## WSe2:Ta ([Ta] = 10^19.4 cm⁻³, growth temperature 1000 °C, anion share 0.6)
VASP (PBEsol with hybrid band edges) results
log10 of the hole concentration in cm⁻³: 18.40
acceptor level measured from the valence-band edge: 0.158 eV
supersaturation in energy terms: -0.801 eV

## GaAs, doped with 10^19.83 cm⁻³ Be, grown at 875 °C with anion share 0.6
HSE (33% exact exchange) defect energies in mass action results
log10 of the hole concentration in cm⁻³: 19.83
log₁₀(solubility/cm⁻³): 20.08
supersaturation in energy terms: -0.123 eV

## CuI, doped with 10^15.1 cm⁻³ Zn and 10^15 cm⁻³ Cd, grown at 350 °C with anion share 0.75
VASP (PBEsol with hybrid band edges) results
log10 of the hole concentration in cm⁻³: 19.14
acceptor level measured from the valence-band edge: 0.150 eV
supersaturation in energy terms: -0.632 eV

## Ge with 50% Si, doped with 10^19.2 cm⁻³ B, grown at 900 °C
VASP (PBEsol with hybrid band edges) results
log10 of the hole concentration in cm⁻³: 19.20
acceptor level measured from the valence-band edge: 0.0172 eV
supersaturation in energy terms: -0.0442 eV